Crystal & Symmetry & System & Functional & Remark & Result & experimental value \\
\hline
U$_{2}$Si & Cmcm, No. 63 & - & r²SCAN & - & theoretical E$_{g}$ 0.0 eV & - \\
ZnSiN$_{2}$ (zinc silicon nitride) & I$\bar{4}$2d, No. 122 & - & r2SCAN+rVV10 & - & theoretical E$_{g}$ 3.8 eV & - \\
Sr$_{2}$AgAu & Amm2, No. 38 & - & linear response in PBEsol & - & electron-phonon interaction constant λ 0.22 & - \\
Al2InN3 & P-3m1 & - & GGA-PBE & - & mean atomic volume 10 A^3/atom & - \\
Ba$_{3}$Lu$_{2}$O$_{5}$Se & P4/mmm, No. 123 & - & HSE & - & theoretical min. direct gap 3.66 eV & - \\
RbInO & C2/m, No. 12 & - & vdW-DF3-opt2 & - & density 4.87 g/cm³; decomposition energy (negative if stable) -7 meV atom⁻¹ & - \\
NiZr4S8 & P3m1 & u: 8.7, double counting: fixed, kelvin: 600 & PBEsol+DMFT at 600 K with U = 8.7 eV and a fixed double counting & - & magnetic-ion contribution to the states at the poorer edge of the DMFT gap (0 if there is no gap or a wide band sets it) 0.0 % & - \\
L12 Pt3Sn & Pm-3m & - & r²SCAN & - & v$_{F}$ 3.37 10⁵ m/s & - \\
β-zirconium nitride iodide & - & - & r2SCAN+rVV10 & - & density 6.10 g/cm³; decomposition energy (negative if stable) 13 meV atom⁻¹; cohesive energy E$_{c}$ 5.73 eV per atom & ZrNI (FeOCl type, Pmmn): density = 5.31 g/cm³ (X-ray density, X-ray powder diffraction) \\
BGaP$_{2}$ & P$\bar{4}$m2, No. 115 & - & DFT-LDA & doubtful: the gap is so narrow that the bands may be inverted & direction-averaged hole mass m$_{h}$ (harmonic mean) 0.238 m_0 & - \\
Li$_{2}$IrSi$_{3}$ & P6$_{3}$/mmc, No. 194 & - & GGA-PBE & - & density 5.60 g/cm³; decomposition energy (negative if stable) -72 meV atom⁻¹; cohesive energy E$_{c}$ 4.52 eV per atom; density of states at the Fermi level 0.27 per eV per atom & - \\
InNbF$_{6}$ & R$\bar{3}$, No. 148 & - & G0W0 with spin-orbit coupling & - & theoretical E$_{g}$ 5.6 eV & - \\
ScPtCd & Cmcm & - & GGA-PBEsol & - & mean atomic volume 18 A^3/atom & - \\
ordered Sn$_{0.1}$Ge$_{0.9}$ & Imm2, No. 44 & uniaxial strain ∥ [001]: +1.6% & GGA-PBEsol & - & first-shell Ge bond distance (max.) 2.635 angstrom; average strain perpendicular to the loading direction -0.432 % & - \\
fluorite-type copper dialuminide & - & - & GGA-PBE & - & mean density of states in a window of roughly ±0.2 eV centred on E$_{F}$ 0.285 states/eV per atom; ⟨v$_{F}$⟩ 11.37 10⁵ m/s & - \\
vacancy-ordered double perovskite Rb2TiCl6 & Fm-3m & - & GW (G0W0@PBE) & - & theoretical E$_{g}$ 4.8 eV & - \\